Computed values

PBE gives Sr2NpPd6 (P-3m1) a unit-cell volume (18 atoms) of 363.6 Å³ and a volume per atom of 20.20 Å³.
GFN1-xTB (tight binding) gives Mo4S3Se4Te (P3m1) (remark: doubtful: it relaxed to a cell whose proportions differ from the given one's by over 8%) a unit cell volume of 229.6 Å³ and a number of atoms in the cell of 12.
r2SCAN+rVV10 predicts that tantalum dioxyfluoride (TaO2F) (Pmma) has a unit cell volume of 118.9 Å³ and a number of atoms in the cell of 8.
LDA gives rhombohedral graphite (C) (R-3m) a conventional cell volume (hexagonal axes) of 50.19 Å³ and a number of atoms in the cell of 6.
PBEsol predicts that Cr3S4-type tricobalt tetraselenide has a volume of the unit cell (Z = 2) of 214.1 Å³ and a volume per atom of 15.29 Å³.
PBEsol predicts that NbAl2C2 (R-3m) has a unit-cell volume (hexagonal axes) of 176.3 Å³ and a number of atoms in the cell of 15.
r²SCAN predicts that Ta3N (P6322) has a conventional cell volume of 117.9 Å³, a number of formula units Z of 2 and a volume per atom of 14.74 Å³.
r²SCAN gives Ba3Zr4SnO12 (R3m) a cell volume (hexagonal axes) of 894.0 Å³ and a number of formula units Z of 3.
PET-OMat-S (machine-learned potential) predicts that Ta2Nb2SiC2 (R3m) has a cell volume (hexagonal axes, 21 atoms) of 297.6 Å³.
r²SCAN predicts that LaRu2Al (R-3m) has a unit cell volume (hexagonal axes, 36 atoms) of 663.8 Å³.
MACE-MPA-0 (machine-learned potential) gives K3NaCrCl6 (R-3m) a volume of the unit cell (hexagonal axes, Z = 3) of 1005 Å³.
r²SCAN predicts that Li2YIO6 (R-3) has a volume of the conventional unit cell (hexagonal axes) of 346.5 Å³ and a number of atoms in the cell of 30.
PBEsol predicts that In2Al3PAs4 (Imm2) has a unit-cell volume of 486.8 Å³, a number of formula units Z of 2 and a volume per atom of 24.34 Å³.
rSCAN predicts that HfGeAs (P4/nmm) has a cell volume V of 110.2 Å³, a number of formula units Z of 2 and a volume per atom of 18.37 Å³.
r2SCAN+rVV10 predicts that In3HfF7 (Cm) has a unit cell volume (Z = 2) of 415.8 Å³.
r2SCAN+D3(BJ) predicts that Hf2VS2Se4 (Cm) has a unit cell volume (18 atoms) of 406.6 Å³ and a volume per atom of 22.59 Å³.